First-principles data

At the r2SCAN level, orthorhombic Al₃CuO₆ (#33) shows a volume of the unit cell (40 atoms) of 370.4 Å³. At the PET-OMat-S (machine-learned potential) level, orthorhombic TiGeSi (#22) shows a volume of the unit cell of 363.9 Å³ and a number of atoms in the cell of 24.